| formula | symmetry | case | theory | remark | result |
|---|---|---|---|---|---|
| Nb6MoMn | I4/mmm | - | DFT-r2SCAN | metallic, and in good metals electrons carry most of the heat | B/G ratio 3.05; vl 5.21 km/s; S-wave velocity VS 2.49 km/s; mean acoustic wave velocity 2.80 km/s; Debye temp. 324 K; minimum lattice contribution to the thermal conductivity 0.86 W/m·K |
| RuRhZnGe | F-43m | - | DFT-r2SCAN | - | average Ru Bader charge -0.39 e; average Rh Bader charge -0.53 e; average Zn Bader charge 0.52 e; average Ge Bader charge 0.40 e |
| Sr2GeSe2S2 | P2_1/m | - | r²SCAN+rVV10 | - | maximum phonon frequency 416 cm-1; highest LO phonon frequency at Γ 416 cm-1; phonon band centre 161 cm-1; equivalent Debye temperature for the first phonon frequency moment 309 K; widest phononic band gap 59 cm-1; zero-point vibrational energy (ZPVE) 29.9 meV atom⁻¹ |
| LiYPt2Ge2 | P-3m1 | - | DFT-r2SCAN | - | Vzz at the Li nucleus 0.03 ×10²¹ V/m²; Vzz at the Y nucleus -2.37 ×10²¹ V/m²; quadrupole asymmetry parameter for yttrium 0.00; Vzz at the Ge nucleus 10.8 ×10²¹ V/m²; quadrupole asymmetry parameter for germanium 0.00; magnitude of the Ge quadrupole coupling constant 51.1 MHz |
| Ba2YScTe5 | Cmc2_1 | - | r²SCAN+rVV10 | - | formation energy per atom -1.79 eV per atom |
| h-YMnO3 | P6_3cm | - | DFT-PBEsol | - | formation energy per atom -2.71 eV per atom |
| Mg3AuZn8 | R3m | - | DFT-r2SCAN | - | 450 nm reflectance 78 %; 550 nm reflectance 77 %; 633 nm reflectance 76 %; 650 nm reflectance 75 % |
| Sr4SbTe2Cl | I4/mmm | (100) plane strained biaxially by +2.4%, remaining dimensions unchanged | DFT-r2SCAN | without LO-TO splitting | ω_max(Γ) 139 cm-1 |